## Ag2CuAlSe4 [I-4]
PBEsol results
volume of the unit cell: 370.7 Å³
number of atoms in the cell: 16

## ordered Mg0.5Cd0.5Y [#99]
r2SCAN results
conventional cell volume (4 atoms): 108.5 Å³
volume per atom: 27.13 Å³

## Nd2Cu2Hg [Cmmm]
rev-vdW-DF2 results
volume of the conventional unit cell: 224.9 Å³
number of atoms in the cell: 10

## Cs2KZnF6 [Fm-3m]
r2SCAN results
unit cell volume (40 atoms): 729.2 Å³

## O13Ti8 [#148]
r2SCAN+rVV10 results
cell volume V (hexagonal axes, Z = 3): 716.9 Å³

## HfTiGe2Si2 [F222]
r2SCAN results
conventional cell volume: 381.2 Å³
number of formula units Z: 4

## MnPdTi2 [#123]
r2SCAN results
cell volume V: 56.88 Å³
number of atoms in the cell: 4
volume per atom: 14.22 Å³

## Ge2O5Sr [#2]
MACE-MPA-0 (machine-learned potential) results
unit cell volume (16 atoms): 200.1 Å³

## As3Hg2P [#5]
r2SCAN results
cell volume V: 304.6 Å³
number of formula units Z: 2
volume per atom: 25.38 Å³

## Ag3Au3La2Sr [#189]
PET-OMat-S (machine-learned potential) results
conventional cell volume: 228.2 Å³
number of formula units Z: 1
volume per atom: 25.35 Å³

## ordered Mg0.5Zn0.5O [#156]
PBE results
cell volume: 147.4 Å³
number of atoms in the cell: 12
volume per atom: 12.28 Å³

## hafnium silicate [#44]
PBEsol results
unit cell volume (24 atoms): 572.7 Å³
volume per atom: 23.86 Å³

## GePb [#186]
r2SCAN results
unit-cell volume (Z = 2): 127.4 Å³
volume per atom: 31.84 Å³

## Ca3Fe2O5 [#1]
r2SCAN+U results
cell volume: 246.8 Å³
number of atoms in the cell: 20

## Sr9Ho2Bi2Se9 [C2/m]
r2SCAN results
cell volume: 1362 Å³
number of atoms in the cell: 44

## Cl6Hf2Li [#162]
r2SCAN results
volume of the conventional unit cell: 194.4 Å³
number of atoms in the cell: 9